DFT results

According to r2SCAN+SOC, Ti<sub>2</sub>IrRh<sub>3</sub>Sn<sub>2</sub> in C222 has a cell volume (16 atoms) of 249.1 Å³.
At the PBEsol level, MgPdAu<sub>6</sub> in I4/mmm shows a unit cell volume (16 atoms) of 265.5 Å³.
At the MACE-MPA-0 (machine-learned potential) level, ZrTe (zirconium monotelluride) in Fm-3m shows a conventional cell volume of 205.4 Å³, a number of atoms in the cell of 8 and a volume per atom of 25.68 Å³.
According to PBEsol, V4AgAuS8 in Cm has a cell volume (28 atoms) of 513.5 Å³ and a volume per atom of 18.34 Å³.
According to MS-B86bl, TiSn<sub>3</sub>O<sub>8</sub> in Immm has a unit cell volume of 288.3 Å³ and a number of atoms in the cell of 24.
According to PET-OMAD-S (machine-learned potential), cubic strontium fluoride in Fm-3m has a conventional cell volume (12 atoms) of 190.8 Å³ and a volume per atom of 15.90 Å³.
At the r²SCAN level, Gd3PdAl3Ge2 in P-62m shows a cell volume V of 182.4 Å³ and a number of formula units Z of 1.
At the LDA level, CuGa<sub>2</sub>PS<sub>2</sub> in I-4m2 shows a cell volume V of 222.1 Å³ and a number of formula units Z of 2.
According to r2SCAN+rVV10, CuO (cupric oxide) in P4<sub>2</sub>/mmc has a unit-cell volume (Z = 2) of 42.46 Å³.
At the WC level, CoRuO3 in R3c (remark: not the ground state; doubtful) shows a volume of the conventional unit cell (hexagonal axes, Z = 6) of 285.5 Å³.
At the PBEsol level, Au<sub>5</sub>Sn in C2/m shows a unit cell volume of 214.5 Å³ and a number of formula units Z of 2.
According to HSE06, V3N in P6322 has a unit-cell volume of 89.25 Å³, a number of formula units Z of 2 and a volume per atom of 11.16 Å³.